Computed values

Q: What does r²SCAN give for Zn2Y3Ca (P4/mmm)?
A: The resistivity times mean free path along worst axis is 38.0 ×10⁻¹⁶ Ω m² and the spin polarisation of current is -10 %.